formula, symmetry, case, theory, atomic volume [Å^3/atom]
Cs3(SeO4)2, "C2, no. 5", -, r2SCAN, 20.9
Cd2Mg6S5Te3, "P3m1, no. 156", (0001) plane strained biaxially by +0.5%, HSE06, 27.2
IrInGe, P4/nmm, -, r2SCAN, 19.1
Sm2Cr2Fe15, R-3m, -, r2SCAN, 13.9
Ta2WMo6, "C2/m, no. 12", -, HSE12s, 15.9
Li2MgNb4Ru4Ge4, "P-42m, no. 111", -, HSE06, 14.9
ZrSeI, "Pmmn, no. 59", -, r2SCAN+rVV10, 28.9
BaCuAu, P-6m2, -, r2SCAN, 26.5